Calculations on monoclinic Cu2Ge3Te4 in C2/m, monoclinic with r2SCAN+rVV10 yield a NN Cu–Cu separation of 2.55 angstrom, a first-neighbor distance r(Cu–Te) of 2.59 angstrom and a first-neighbor distance r(Ge–Te) of 2.79 angstrom.

With r2SCAN+rVV10, we obtain for Tl4InI5 in I4/m a hull distance of 29 meV/atom, an E_coh of 2.59 eV atom⁻¹, a crystallographic density D_x of 6.22 g/cm3 and an E_form (SOC) of -0.585 eV atom⁻¹.

Calculations on KNaLaCl5 in C2/c with r2SCAN+rVV10 shifted to the HSE06 gap yield a refractive index at 589 nm for light polarized along c of 1.61, a b-axis refractive index at 589 nm of 1.64 and a n(589 nm) for E ⊥ bc of 1.64.

Calculations on electrons in HgP2 in Pna21 with HSE06 with spin–orbit coupling yield a thermopower at 600 K for a doping level of 1e+18 cm⁻³ of -655 uV/K, a thermopower at 600 K for a doping level of 1e+19 cm⁻³ of -457 uV/K, a thermopower at 600 K for a doping level of 1e+20 cm⁻³ of -266 uV/K and a thermopower at 600 K for a doping level of 1e+21 cm⁻³ of -107 uV/K.

Calculations on interstitial oxygen (O_i) in orthorhombic ordered Sn0.875Ge0.125O2 in Immm, orthorhombic (in the growth that favours it most) with r2SCAN with HSE06 band edges (remark: further charges may be stable) yield a formation energy at the VBM for charge state 0 of 3.48 eV, a formation energy at the VBM for charge state -1 of 6.78 eV and a formation energy at the VBM for charge state -2 of 9.65 eV.

Calculations on Y3Au7Al4 in C2/m with r²SCAN yield a density of states at the Fermi level with spin-orbit coupling of 0.43 per eV per atom.

With r²SCAN, we obtain for Sr2TaNbO7 in Cm (-4.5% biaxial strain in the (001) plane) a lattice parameter a of 6.587 angstrom, a length of lattice vector b of 9.848 angstrom, a c of 5.978 angstrom, a crystallographic density D_x of 4.896 g/cm3, a mean distance to the closest neighbouring atom of 1.958 angstrom and a minimum distance from Sr to its nearest neighbors of 2.379 angstrom.

With r²SCAN, we obtain for hexagonal La10In3As3 in P-62m, hexagonal a Weiss constant θ of 11 K.

Calculations on Cd2GeSiN4 in I-42m (-1.5% biaxial strain in the (001) plane) with r²SCAN yield a harmonic average of the effective mass of holes over crystal directions of 1.359 m_0, a ΔE vs. the undeformed cell of 5.228 meV/atom and an average in-plane normal stress (+ tensile, − compressive) of -4.388 GPa.

Calculations on the Te 3d5/2 XPS peak of rhombohedral AlSiTe in R-3m, rhombohedral with HSE yield a BE relative to the VBM of 569.92 eV.

Calculations on triclinic C18H16CdN14O2 in P-1, triclinic with r2SCAN+rVV10 yield an average Bader charge of Cd of 1.36 e, an average Bader charge of C of 0.39 e, an average Bader charge of O of -1.26 e, an average Bader charge of N of -0.69 e and an average Bader charge of H of 0.24 e.

With r2SCAN+rVV10, we obtain for CsRbNaBP2 in C2/m an effective mass of electrons at an angle of 2° to the normal of the (100) plane of 0.40 m_0, an electron effective mass at 2° from the c axis of 0.85 m_0 and an electron effective mass along [010] of 1.0 m_0.

With BEEF-vdW, we obtain for AuCu3-type uranium trialuminide a site-resolved spin magnetic moment of U of 2.29 μ_B.

With r2SCAN shifted to the HSE06 gap with spin–orbit coupling, we obtain for trigonal TlSrYCl6 in P-31c, trigonal a long-wavelength refractive index of 1.74, an electronic part of the relative permittivity (ε_el) of 3.02, a RI at 589 nm of 1.77, a birefringence in the long-wavelength limit of 0.024, a 589 nm birefringence of 0.025 and a ν_d of 31.

With r²SCAN, we obtain for a tetragonal Cr5B3(110) slab in I4/mcm, tetragonal (no spin) a surface formation energy of 3.88 J/m².

Calculations on Mo(110) on Mo2C(110) (ζ-Fe2N structure) with r2SCAN+rVV10 yield a W_sep of 4.59 J/m², a work of adhesion (capped at twice the metal surface energy) of 4.59 J/m², a contact angle θ of 68.8 ° and an equilibrium interface separation d_eq of 1.93 angstrom.

Calculations on rhombohedral Pd3Zn3Si in R-3m, rhombohedral with r²SCAN yield an interband ε_2 at 3 eV of 5.4 and an interband ε_2 at 5 eV of 6.2.

Calculations on alpha-copper iodate with r²SCAN yield an electron effective mass of 10.00 m_0.

With r²SCAN, we obtain for orthorhombic CsNiNp2S4 in Cmcm, orthorhombic a Ni 3d PDOS at E_F (states/eV/Ni atom) of 1.08, a Np 6d PDOS at E_F (states/eV/Np atom) of 0.10, a Np 5f PDOS at E_F (states/eV/Np atom) of 0.46 and a S 3p PDOS at E_F (states/eV/S atom) of 0.11.

With r2SCAN with spin–orbit coupling, we obtain for tetragonal Ag2CdSnTe4 in I-42m, tetragonal (remark: The undoped crystal's own electrons and holes change the coefficient by 10 μV/K or more up to 10¹⁹ per cm³ at 300 K, up to 10¹⁹ at 600 K and up to 10²⁰ at 900 K, and the second set's often at heavier doping and lower temperature too. Those values, of which some even have their sign reversed, hang on the gap, and on giving electrons and holes the same relaxation time. r2SCAN usually makes a gap too narrow. HSE06 gives these bands a gap of 0.38 eV) a S_undoped(300 K) with DOS scattering of -46 uV/K, a S_undoped(600 K) with DOS scattering of -27 uV/K and a S_undoped(900 K) with DOS scattering of -23 uV/K.

Calculations on delafossite YbAgO2 with r²SCAN yield a linear pressure coefficient of E_g of 1.9 meV/GPa, a calculated change in band gap per unit volumetric strain of -0.22 eV, a calculated volume deformation potential of the minimum direct band gap of -0.82 eV, a logarithmic volume derivative of the magnetic moment of 0.01 and a B of 116 GPa.

Calculations on amorphous 67TiO2–23HfO2–10SiO2 (mol%) with r2SCAN+rVV10 (remark: a learned potential made the glass) yield a dens. of 5.114 g/cm3, a tensile modulus of 123.934 GPa, an average cation coordination of 5.655, an average nearest-neighbor bond length of 1.961 angstrom and a per-atom formation energy of -3.351 eV atom⁻¹.

With r²SCAN, we obtain for a tetragonal Fe2NiB(101) slab in I-4, tetragonal a surface formation energy of 2.57 J/m².

With r2SCAN+U, we obtain for orthorhombic AgPdCrO4 in Imma, orthorhombic (at 300 K) an upper cut-off frequency enclosing 50% of the integrated spectral thermal conductivity κ(ω) for 100 nm grains of 161 cm-1 and an upper cut-off frequency enclosing 90% of the integrated spectral thermal conductivity κ(ω) for 100 nm grains of 319 cm-1.

Calculations on Y2O3(110) (Ia-3) on top of AlP(110) (F-43m) with r2SCAN+rVV10 with HSE06 band edges yield a valence band offset of Y2O3 with respect to AlP of -2.69 eV and a conduction band offset of Y2O3 with respect to AlP of 0.72 eV.

Calculations on monoclinic BaLaYHfO6 in P2_1, monoclinic with r²SCAN yield a calculated band gap of 4.80 eV.

With r²SCAN, we obtain for orthorhombic CdTi2O5 in Cmcm, orthorhombic a bulk elastic modulus of 177 GPa.

With HSE06 with spin–orbit coupling, we obtain for BaIr4S8 in C2/m an intrinsic carrier concentration at 900 K of 2.6e+16 cm⁻³.

With TM, we obtain for monoclinic ordered GaP0.5As0.5 in C2/m, monoclinic a calculated minimum vertical band gap of 0.737 eV. Measurements on GaP0.5As0.5 (alloy, F-43m) find a smallest direct gap of 2.04 eV (polycrystal, 1e+17 carriers per cm³, 300 K, electroreflectance).

With GGA-PBEsol, we obtain for L12 Pt3In in Pm-3m (+0.8% biaxial strain in the (111) plane) a density of states within about 0.2 eV of the Fermi energy of 0.751 states/eV per atom, an average v_F of 3.947 10⁵ m/s, a ΔE vs. the undeformed cell of 2.219 meV/atom and an average in-plane normal stress (+ tensile, − compressive) of 2.717 GPa.

Calculations on rhombohedral FrPtF6 in R-3m, rhombohedral with HSE (remark: doubtful: the cell isn't fully relaxed) yield a lowest q = 0 optical phonon frequency ν_opt (minus sign if imaginary) of 39.64 cm-1.

With r2SCAN+rVV10, we obtain for monoclinic La6Ge3TeSe2 in C2/m, monoclinic an average volume per atom of 30.7 Å3/atom.